Calculated properties

Task: estimate the HSE result for a (1 3 0) slab of RbLiBr2 (No. 63) (terminated by Li over Rb, from the bulk band edges).
Answer: surface electron affinity (EA) 1.02 eV

Q: What does HISS give for a (0 1 0) slab of Sr2AlGeP (No. 11) (film 12.7 angstroms in thickness)?
A: The surface electron affinity (EA) is 2.76 eV.

Task: estimate the r²SCAN result for a (0 1 0) slab of Mg2AgInSe4 (No. 8) (film 4.3 angstroms in thickness).
Answer: surface electron affinity (EA) 3.71 eV

Q: What does r²SCAN give for a (0001) slab of SrIr2P2 (No. 154) (terminated by Ir over P, from the bulk band edges)?
A: The surface electron affinity (EA) is 3.86 eV.

Task: estimate the HSE result for a (11-24) slab of Ba3(BO3)P (No. 194) (terminated by O over Ba, from the bulk band edges) (remark: The ionisation energy lies outside the usual range, so it may be wrong).
Answer: surface electron affinity (EA) -0.32 eV

Q: What does r²SCAN+U give for a (1 0 0) slab of CuNiFe4O8 (No. 12) (terminated by a half-occupied layer of Fe2O2 over O, from the bulk band edges)?
A: The surface electron affinity (EA) is 6.36 eV.

Task: estimate the r²SCAN+rVV10 result for a (0 0 1) slab of ZnMnAl4Se8 (No. 81) (terminated by a half-occupied layer of Al over 2 Se and ZnAl, from the bulk band edges).
Answer: surface electron affinity (EA) 4.61 eV

Task: estimate the r²SCAN+rVV10 result for a (0 0 1) slab of Gd3CI3 (No. 11) (terminated by 2 I over Gd, from the bulk band edges).
Answer: surface electron affinity (EA) 3.16 eV